Task: estimate the PET-OMat-S (machine-learned potential) result for Ca4SnAs (P4/mmm).
Answer: arithmetic mean of the Voigt and Reuss shear moduli 23.75 GPa, modulus of elasticity (Hill average) 57.35 GPa, elastic stiffness constant C11 62.48 GPa, elastic stiffness constant C12 24.98 GPa, elastic stiffness constant C13 10.15 GPa and elastic stiffness constant C33 78.43 GPa

Task: estimate the PET-MAD-S 1.6 (machine-learned potential) result for FrKAgAuTe2 (P3m1) (1 + 1 superlattice).
Answer: arithmetic mean of the Voigt and Reuss shear moduli 9.10 GPa, modulus of elasticity (Hill average) 23.58 GPa, maximum zone-centre phonon frequency ω_max of the modelled cell 137.6 cm-1, polycrystalline Poisson's ratio ν (Hill average) 0.295, longitudinal sound speed in the polycrystalline material 2.197 km s⁻¹ and polycrystalline transverse sound velocity 1.184 km s⁻¹

Q: What does MACE-MPA-0 (machine-learned potential) give for In3AlP2Sb2 (P-4m2)?
A: The arithmetic mean of the Voigt and Reuss shear moduli is 22.29 GPa, the modulus of elasticity (Hill average) is 59.08 GPa, the elastic stiffness constant C11 is 91.48 GPa, the elastic stiffness constant C12 is 29.95 GPa, the elastic stiffness constant C13 is 47.04 GPa and the elastic stiffness constant C33 is 75.49 GPa.

Task: estimate the PET-MAD-S 1.6 (machine-learned potential) result for BeZn2S3 (Imm2).
Answer: arithmetic mean of the Voigt and Reuss shear moduli 44.00 GPa, modulus of elasticity (Hill average) 111.7 GPa, polycrystalline Poisson's ratio ν (Hill average) 0.269, longitudinal sound speed in the polycrystalline material 6.151 km s⁻¹, polycrystalline transverse sound velocity 3.456 km s⁻¹ and Debye temperature from elastic constants 439.1 K